- TaNbC2 (P-6m2): DFT (PBE) volume of the conventional unit cell 52.82 Å³, number of formula units Z 1, volume per atom 13.21 Å³
- NbSTe (Cm): rVV10 volume of the conventional unit cell 585.2 Å³, number of formula units Z 8
- olivine LiFePO4: r2SCAN+U volume of the conventional unit cell (Z = 4) 290.6 Å³
- In3AsS3 (Cm): DFT (r2SCAN) volume of the conventional unit cell (14 atoms) 393.2 Å³
- YScSi (I4/mmm): PET-OMat-S (machine-learned potential) volume of the conventional unit cell 273.8 Å³, number of atoms in the cell 12
- NiAs-type BiPt: MACE-MPA-0 (machine-learned potential) volume of the conventional unit cell 94.50 Å³, number of formula units Z 2
- PtCoSi2 (P21/m): SevenNet-l3i5 (machine-learned potential) volume of the conventional unit cell (8 atoms) 107.9 Å³
- LaNbO4 (P-4m2): PET-OMat-S+D3(BJ) (machine-learned potential) volume of the conventional unit cell (Z = 1) 75.81 Å³, volume per atom 12.63 Å³
- HfIr2Ga (I4/mmm): MACE-MPA-0 (machine-learned potential) volume of the conventional unit cell 125.9 Å³, number of formula units Z 2
- Bi7O5F11 (C2): r2SCAN+rVV10 volume of the conventional unit cell (Z = 2) 669.8 Å³, volume per atom 14.56 Å³
- TaSiP (P4/nmm): SCAN volume of the conventional unit cell 89.39 Å³, number of formula units Z 2
- TiSn2S6 (P-3m1): PET-OMat-S+D3(BJ) (machine-learned potential) volume of the conventional unit cell 192.2 Å³, number of atoms in the cell 9
- Hf2W2NbN5 (Cm): PET-OMat-S (machine-learned potential) volume of the conventional unit cell (20 atoms) 221.3 Å³
- CoCu (Cmmm): DFT (PBEsol) volume of the conventional unit cell (4 atoms) 43.77 Å³
- Ce3Ga3Ge2O10S3 (P-62c): revPBE+D3 volume of the conventional unit cell (42 atoms) 656.9 Å³
- CuAgSiSe3 (P21): hybrid DFT (HSE06) volume of the conventional unit cell (12 atoms) 275.5 Å³
- CdSnS2 (Pnma): DFT (r2SCAN) volume of the conventional unit cell (16 atoms) 408.8 Å³, volume per atom 25.55 Å³
- Nb4VTl (Amm2): DFT (PBEsol) volume of the conventional unit cell (Z = 2) 209.4 Å³, volume per atom 17.45 Å³
- AgPbAs (P42/mmc): SevenNet-l3i5 (machine-learned potential) volume of the conventional unit cell 174.6 Å³, number of formula units Z 2
- TiW(PO4)3 (R3c): r2SCAN+U volume of the conventional unit cell (hexagonal axes) 1388 Å³, number of formula units Z 6
- ordered In0.25Ga0.75Se0.5S0.5 (P3m1): DFT (LDA) volume of the conventional unit cell 186.2 Å³, number of atoms in the cell 8
- Rb2HOBr (P21/m): DFT (PBEsol) volume of the conventional unit cell 255.6 Å³, number of atoms in the cell 10, volume per atom 25.56 Å³
- SrAuZnSi2 (I-4m2): DFT (PBEsol) volume of the conventional unit cell 187.8 Å³, number of atoms in the cell 10
- YLuC3N6 (R3): hybrid DFT (HSE06) volume of the conventional unit cell (hexagonal axes) 521.1 Å³, number of formula units Z 3
- CoAuCu4Sn6 (P-3m1): MACE-MPA-0 (machine-learned potential) volume of the conventional unit cell 235.7 Å³, number of formula units Z 1
- zinc-blende AlP (F-43m): LAK volume of the conventional unit cell (8 atoms) 166.1 Å³, volume per atom 20.77 Å³
- LiTcO4 (I-4): r2SCAN+rVV10 volume of the conventional unit cell (12 atoms) 223.0 Å³, volume per atom 18.58 Å³
- La3Pt2Ge5 (Cmcm): DFT (r2SCAN) volume of the conventional unit cell (40 atoms) 898.8 Å³, volume per atom 22.47 Å³
- Bi6VO12 (R-3): DFT (r2SCAN) volume of the conventional unit cell (hexagonal axes) 837.3 Å³, number of formula units Z 3, volume per atom 14.69 Å³
- anti-CdI2-type Ti2O (P-3m1): DFT (r2SCAN) volume of the conventional unit cell 36.32 Å³, number of atoms in the cell 3, volume per atom 12.11 Å³
- SrNi4O8 (R-3m): MACE-MPA-0 (machine-learned potential) volume of the conventional unit cell (hexagonal axes) 500.2 Å³, number of atoms in the cell 39
- LaBiO2Se (P21/m): hybrid DFT (HSE06) volume of the conventional unit cell (10 atoms) 210.2 Å³